Simulation summary

GeNb₂Te₄ (P2₁/c, No. 14), start: HSE06 by GW (G0W0 from HSE06) => theoretical bandgap energy 0.26 eV
Ca2Ir2GaAl (Ibam) by DFT (r2SCAN) => theoretical bandgap energy 0.00 eV
C₁₆H₂₁ClNRu (P1̄, No. 2) by hybrid DFT (HSE06) => theoretical bandgap energy 2.07 eV
Ca₂As (I4/mmm, No. 139) by SCAN+rVV10 => theoretical bandgap energy 0.00 eV